Computed values

Ca<sub>2</sub>BaSi<sub>3</sub>O<sub>9</sub> (P-1), Li substituting for Ca (Li<sub>Ca</sub>), 2i site at (0.27, 0.22, 0.49); r²SCAN with HSE06 band edges (remark: further charges may be stable); FWHM at 300 K of the luminescence from electron capture by a centre of charge 0: 0.81 eV